Crystal & Space group & Functional & Volume of the conventional unit cell [Å³] & Number of atoms in the cell & Volume per atom [Å³] \\
\hline
ZnSiGeO5 & C2/c & r2SCAN & 332.5 & 32 & 10.39 \\